Formula & Space group & Theory & Result \\
\hline
Ba$_2$Cu(BO$_3$)$_2$ & C2/m & r2SCAN shifted to the HSE06 gap & long-wavelength index of refraction 1.80; high-frequency dielectric constant 3.23; refractive index at 589 nm 1.84; optical anisotropy Δn in the long-wavelength limit 0.183; optical birefringence at 589 nm 0.241; ν$_{d}$ 24 \\
CrTl$_{2}$NaF$_{6}$ & Fm$\bar{3}$m, No. 225 & r2SCAN+U shifted to the HSE06 gap & long-wavelength index of refraction 1.74; high-frequency dielectric constant 3.02; refractive index at 589 nm 1.77; ν$_{d}$ 41; direct absorption edge (α = 1 μm⁻¹) 5.05 eV; calculated onset energy in excess of the band gap E$_{g}$ 0.32 eV \\
C$_{4}$H$_{3}$N$_{5}$ & P2$_{1}$/c, No. 14 & r2SCAN+rVV10 shifted to the HSE06 gap & long-wavelength index of refraction 1.84; high-frequency dielectric constant 3.38; refractive index at 589 nm 1.89; optical anisotropy Δn in the long-wavelength limit 0.468; optical birefringence at 589 nm 0.517; ν$_{d}$ 21 \\
BiDyNa$_{2}$S$_{4}$ & P2/m, No. 10 & r2SCAN shifted to the HSE06 gap & long-wavelength index of refraction 2.53; high-frequency dielectric constant 6.41; refractive index at 589 nm 2.73; optical anisotropy Δn in the long-wavelength limit 0.187; optical birefringence at 589 nm 0.249; ν$_{d}$ 9.9 \\